Simulation summary

Within r2SCAN+rVV10 with HSE06 band edges, monoclinic As2Te3(100) on monoclinic B4C(010) is found to have a valence band offset of As2Te3 with respect to B4C of 1.44 eV and a conduction band offset of As2Te3 with respect to B4C of -1.68 eV.
Within r2SCAN+rVV10 with HSE06 band edges, monoclinic LuNbO4(010) on ferroelectric orthorhombic HfO2(100) is found to have a valence band offset of LuNbO4 with respect to HfO2 of -0.23 eV and a conduction band offset of LuNbO4 with respect to HfO2 of -1.07 eV.
cubic ZrO2(110) on cubic InAs(110), fit 2 was studied in r2SCAN+rVV10 with HSE06 band edges, where its valence band offset of ZrO2 with respect to InAs equals -3.17 eV and its conduction band offset of ZrO2 with respect to InAs equals 1.53 eV.
Within r2SCAN+rVV10 with HSE06 band edges, rhombohedral Tl2O(0001) on rhombohedral KErS2(0001) (remark: 4f levels left out) is found to have a valence band offset of Tl2O with respect to KErS2 of -0.894 eV and a conduction band offset of Tl2O with respect to KErS2 of -3.13 eV.
Within r2SCAN+rVV10 with HSE06 band edges, 1:2 ordered perovskite Ba3MgNb2O9(11-20) on cubic SiGe(110) is found to have a valence band offset of Ba3MgNb2O9 with respect to SiGe of -4.03 eV and a conduction band offset of Ba3MgNb2O9 with respect to SiGe of -0.778 eV.
Pnnm InS(010) on P-3m1 BaMg2As2(0001) was studied in r2SCAN+rVV10 with HSE06 band edges, where its valence band offset of InS with respect to BaMg2As2 equals -0.72 eV and its conduction band offset of InS with respect to BaMg2As2 equals -0.40 eV.
tetragonal BiOCl(001) on tetragonal BiOI(001), fit 2 was studied in r2SCAN+rVV10 with HSE06 band edges, where its valence band offset of BiOCl with respect to BiOI equals -1.32 eV and its conduction band offset of BiOCl with respect to BiOI equals 0.0367 eV.
Within HSE, cubic CdS(110) on B3 BeTe(110) is found to have a valence band offset of CdS with respect to BeTe of -1.48 eV.
Within r2SCAN+rVV10 with HSE06 band edges, trigonal MgCl2(0001) on tetragonal GeO2(110) is found to have a valence band offset of MgCl2 with respect to GeO2 of 0.436 eV and a conduction band offset of MgCl2 with respect to GeO2 of 3.69 eV.
P-3m1 CaO2H2(0001) on Fd-3m ZnGa2O4(111) was studied in r2SCAN+rVV10 with HSE06 band edges, where its valence band offset of CaO2H2 with respect to ZnGa2O4 equals -0.865 eV and its conduction band offset of CaO2H2 with respect to ZnGa2O4 equals 0.859 eV.
trigonal MgBe2N2(10-11) on monoclinic La2SiO5(10-1) was studied in r2SCAN+rVV10 with HSE06 band edges, where its valence band offset of MgBe2N2 with respect to La2SiO5 equals 2.36 eV and its conduction band offset of MgBe2N2 with respect to La2SiO5 equals 1.54 eV.
Within r2SCAN+rVV10 with HSE06 band edges, monoclinic Y2Si2O7(110) on monoclinic MgV2O6(001) is found to have a valence band offset of Y2Si2O7 with respect to MgV2O6 of 0.13 eV and a conduction band offset of Y2Si2O7 with respect to MgV2O6 of 2.76 eV.
monoclinic Cu2GeSe3(010) on orthorhombic LaInO3(100) was studied in r2SCAN+rVV10 with HSE06 band edges, where its valence band offset of Cu2GeSe3 with respect to LaInO3 equals 2.87 eV and its conduction band offset of Cu2GeSe3 with respect to LaInO3 equals -1.00 eV.
Within r2SCAN+rVV10 with HSE06 band edges, cubic ScPtSb(110) on cubic KCl(100), fit 3 is found to have a valence band offset of ScPtSb with respect to KCl of 5.01 eV and a conduction band offset of ScPtSb with respect to KCl of -0.806 eV.
monoclinic PrNbO4(22-1) on cubic CaF2(111) was studied in r2SCAN+rVV10 with HSE06 band edges (remark: 4f levels left out), where its valence band offset of PrNbO4 with respect to CaF2 equals 2.75 eV and its conduction band offset of PrNbO4 with respect to CaF2 equals -1.50 eV.
hexagonal AlN(0001)A on trigonal MgO2H2(0001) was studied in r2SCAN+rVV10 with HSE06 band edges, where its valence band offset of AlN with respect to MgO2H2 equals 1.85 eV and its conduction band offset of AlN with respect to MgO2H2 equals 0.947 eV.